compound & space group & method & result \\
\hline
Ga$_2$LaRu & Pnma & r2SCAN & mean Bader charge (La) 1.36 e; mean Bader charge (Ru) -1.00 e; mean Bader charge (Ga) -0.18 e \\
B$_2$Ir$_5$MgY$_2$ & P4/mbm & r2SCAN & mean Bader charge (Y) 1.74 e; mean Bader charge (Mg) 1.61 e; mean Bader charge (Ir) -1.05 e; mean Bader charge (B) 0.07 e \\
SrCaAg2Zn2 & P-3m1 & r2SCAN & mean Bader charge (Sr) 1.39 e; mean Bader charge (Ca) 1.38 e; mean Bader charge (Ag) -0.99 e; mean Bader charge (Zn) -0.40 e \\
ScHf4P5 & R-3m & r2SCAN & mean Bader charge (Sc) 1.67 e; mean Bader charge (Hf) 1.81 e; mean Bader charge (P) -1.78 e \\
La3ZnO & Cmcm & r2SCAN+rVV10 & mean Bader charge (La) 0.98 e; mean Bader charge (Zn) -1.49 e; mean Bader charge (O) -1.45 e \\
SSeV & R-3m & r2SCAN+rVV10 & mean Bader charge (V) 1.49 e; mean Bader charge (Se) -0.66 e; mean Bader charge (S) -0.83 e \\
C$_4$H$_8$Li$_2$N$_8$O$_{10}$ & P-1 & r2SCAN+rVV10 & mean Bader charge (Li) 0.91 e; mean Bader charge (C) 0.88 e; mean Bader charge (O) -0.80 e; mean Bader charge (N) -0.29 e; mean Bader charge (H) 0.62 e \\
AgHgRhCl6 & P-31c & r2SCAN & mean Bader charge (Ag) 0.69 e; mean Bader charge (Hg) 0.94 e; mean Bader charge (Rh) 1.03 e; mean Bader charge (Cl) -0.44 e \\
LaSi$_3$ & Cmcm & r2SCAN & mean Bader charge (La) 1.39 e; mean Bader charge (Si) -0.46 e \\
Ga$_2$ScZn & Cmcm & r2SCAN & mean Bader charge (Sc) 1.48 e; mean Bader charge (Zn) -0.29 e; mean Bader charge (Ga) -0.60 e \\
Br$_7$Cs$_2$Cu & I4/mmm & r2SCAN+rVV10 & mean Bader charge (Cs) 0.87 e; mean Bader charge (Cu) 0.77 e; mean Bader charge (Br) -0.36 e \\
AgCuSr$_6$ & P-31c & r2SCAN & mean Bader charge (Sr) 0.85 e; mean Bader charge (Cu) -2.66 e; mean Bader charge (Ag) -2.45 e \\